HSE06 gives TlGd(SeO4)2 (P-3m1) a computed bandgap energy of 5.54 eV.